Calculated properties

calcium pyrovanadate (C2/m), p-type carriers by r²SCAN with spin–orbit coupling => thermopower S with 1e+18 carriers/cm³ at 300 K 740 μV/K, thermopower S with 1e+19 carriers/cm³ at 300 K 541 μV/K, thermopower S with 1e+20 carriers/cm³ at 300 K 344 μV/K, thermopower S with 1e+21 carriers/cm³ at 300 K 159 μV/K